DFT results

1. SrZnOTe (P63mc): r2SCAN+D3(BJ)-ATM volume of the conventional unit cell 185.0 Å³, number of atoms in the cell 8
2. Sb7GaAs8 (Pm): DFT-LDA volume of the conventional unit cell (16 atoms) 382.1 Å³